Q: What does HSE06 + SOC give for Al0.5Ga0.5As0.0625Sb0.9375/GaSb on Al0.8125Ga0.1875Sb(001)?
A: The Ec(second layer) - Ec(first layer) is -0.366 eV, the Ev(first layer) - Ev(second layer) is -0.259 eV, the calculated bandgap of the first layer is 1.121 eV and the calculated bandgap of the second layer is 0.496 eV.

Q: What does HSE06 + SOC give for the interface of In₀.₃₇₅Ga₀.₆₂₅As₀.₈₇₅Sb₀.₁₂₅ with AlSb₀.₄₃₇₅As₀.₅₆₂₅ grown on InP(001)?
A: The Ec(second layer) - Ec(first layer) is 0.774 eV, the Ev(first layer) - Ev(second layer) is 0.277 eV, the calculated bandgap of the first layer is 0.502 eV and the calculated bandgap of the second layer is 1.55 eV.

Q: What does HSE06 + SOC give for In0.1875Ga0.8125As/Ge0.96875Sn0.03125 on Ge(110) (remark: this method failed a lab check: barrier for electrons)?
A: The Ec(second layer) - Ec(first layer) is 0.056 eV.

Q: What does HSE06 + SOC give for the interface of AlSb with GaSb grown on InAs(110)?
A: The Ec(second layer) - Ec(first layer) is -0.319 eV, the Ev(first layer) - Ev(second layer) is -0.424 eV, the calculated bandgap of the first layer is 1.362 eV and the calculated bandgap of the second layer is 0.619 eV.
Measurements on the interface of GaSb with AlSb find a conduction band offset of 0.51 eV (in size, (100) face, AlSb on GaSb(100), photoemission) and a valence band offset of 0.42 eV (in size, AlSb grown on GaSb).

Q: What does a dielectric-dependent hybrid + SOC give for β-Al0.75In0.5Ga0.75O3/β-AlIn0.5Ga0.5O3 on β-Ga2O3(001)?
A: The Ec(second layer) - Ec(first layer) is 0.076 eV, the calculated bandgap of the first layer is 4.990 eV and the calculated bandgap of the second layer is 5.142 eV.

Q: What does HSE06 + SOC give for the interface of Ga₀.₅₆₂₅Al₀.₄₃₇₅P with Ga₀.₇₅Al₀.₂₅P grown on Al₀.₁₂₅Ga₀.₈₇₅P(110)?
A: The Ec(second layer) - Ec(first layer) is 0.124 eV, the Ev(first layer) - Ev(second layer) is -0.105 eV, the calculated bandgap of the first layer is 2.211 eV and the calculated bandgap of the second layer is 2.230 eV.

Q: What does a dielectric-dependent hybrid + SOC give for the interface of Pb0.5Sr0.5HfO3 with BaTiO3 grown on Pb0.5Sr0.5HfO3(001) (remark: this method failed a lab check: barrier for electrons)?
A: The Ec(second layer) - Ec(first layer) is -1.545 eV.

Task: estimate the HSE06 + SOC result for AlAs0.25P0.75/In0.125Al0.75Ga0.125As on GaAs(001).
Answer: Ec(second layer) - Ec(first layer) 0.445 eV, Ev(first layer) - Ev(second layer) -0.448 eV, calculated bandgap of the first layer 1.87 eV and calculated bandgap of the second layer 1.87 eV